Cu2PtI5 (1 1 0) (No. 87), slab: large
functional: DFT-r2SCAN
adsorption energy of H by r2SCAN: 0.09 eV
adsorption energy of CO by r2SCAN: -0.62 eV
adsorption energy of H less that of CO by r2SCAN: 0.71 eV